Simulation summary

Formula, Space group, Method, Remark, Result
CaMgZr2P4, P4/mmm, PBE, -, unit cell volume (Z = 1) 157.8 Å³; volume per atom 19.73 Å³
Pt2HfIn, Fm-3m, PBEsol, -, cell volume 280.6 Å³; number of atoms in the cell 16
Mg₄ZrSnO₈, #10, MACE-MPA-0+D3(BJ) (machine-learned potential), -, volume of the conventional unit cell 160.9 Å³; number of formula units Z 1
Na₂Zn₂Si₂O₇, #20, r2SCAN, -, unit cell volume (52 atoms) 638.0 Å³
Al₄CO₄ (aluminum tetraoxycarbide), #36, HSE06, -, unit cell volume (36 atoms) 446.0 Å³; volume per atom 12.39 Å³
TaRu₃Ge₂, #123, PET-OMat-S (machine-learned potential), -, unit-cell volume 87.92 Å³; number of atoms in the cell 6
ScRuNi2O6, R3, PBE, not the ground state, "cell volume V (hexagonal axes, 30 atoms) 316.1 Å³; volume per atom 10.54 Å³"
Hf₂Zr₃Ti₃Si₈, #25, PBEsol, -, unit cell volume 261.8 Å³; number of formula units Z 1
Y2AsBi, P4/mmm, HSE06, -, unit-cell volume (4 atoms) 111.6 Å³; volume per atom 27.90 Å³
MgLaCo2P2, P-3m1, HSEsol, -, unit cell volume (6 atoms) 90.25 Å³; volume per atom 15.04 Å³
ScBSe₃, #167, LDA, -, unit cell volume (hexagonal axes) 637.0 Å³; number of formula units Z 6
HgZnTe₂, #122, PET-MAD-S 1.6+D3(BJ) (machine-learned potential), -, unit cell volume 498.4 Å³; number of formula units Z 4; volume per atom 31.15 Å³
Hf2Nb2CN, Cmmm, HSE06, -, volume of the unit cell 176.4 Å³; number of atoms in the cell 12
HfSi (hafnium monosilicide), #225, MACE-MPA-0 (machine-learned potential), -, conventional cell volume 152.0 Å³; number of atoms in the cell 8; volume per atom 19.00 Å³
MgIn₂SeSTe₂, #1, MACE-MPA-0 (machine-learned potential), -, unit-cell volume 229.0 Å³; number of atoms in the cell 7
Rb₂BaNpO₅, #71, r2SCAN, -, cell volume V (18 atoms) 347.8 Å³
Ta₂Nb₃P₅, #12, r2SCAN, -, unit cell volume 325.8 Å³; number of formula units Z 2
fluorite-type AuGa₂, -, PBEsol, -, unit cell volume (Z = 4) 225.0 Å³
ZrF₄ (zirconium fluoride), #14, r2SCAN, -, volume of the conventional unit cell (20 atoms) 240.4 Å³; volume per atom 12.02 Å³
Mn₇CuPt₂O₁₂, #5, PBE+U, -, cell volume (Z = 2) 556.6 Å³; volume per atom 12.65 Å³
A15 Ti₃Ir, #223, PBEsol, -, unit-cell volume (Z = 2) 121.8 Å³; volume per atom 15.22 Å³
Ti₆NiAl, #200, r2SCAN, -, volume of the unit cell (Z = 1) 125.6 Å³
Lu₂Zr₃Al₃, #38, SevenNet-0 (machine-learned potential), doubtful: it relaxed to a cell whose proportions differ from the given one's by over 8%, cell volume V 346.7 Å³; number of formula units Z 2; volume per atom 21.67 Å³
CeOsP₂, #166, r2SCAN, -, conventional cell volume (hexagonal axes) 210.2 Å³; number of atoms in the cell 12
Hf (hafnium), #194, r2SCAN, -, cell volume V (4 atoms) 90.04 Å³
ZrVCu₂Si₄, #99, PET-OMat-S (machine-learned potential), -, unit cell volume (Z = 1) 113.6 Å³; volume per atom 14.20 Å³
CuIr, #187, PBE, -, unit cell volume (Z = 1) 27.02 Å³
BiSb₃Te₆, #6, PBE+D3(BJ), -, cell volume V (10 atoms) 320.9 Å³; volume per atom 32.09 Å³
LaCuAgGe₂, #119, WC, -, unit cell volume (Z = 2) 191.0 Å³
BaSrCa2Ti4O12, I4/mmm, r2SCAN, -, unit-cell volume 475.4 Å³; number of formula units Z 2; volume per atom 11.89 Å³
BaIrAl₄, #51, PET-OMat-S (machine-learned potential), -, unit cell volume (Z = 2) 260.3 Å³
L12 YbIn₃, -, r2SCAN, -, cell volume 97.68 Å³; number of atoms in the cell 4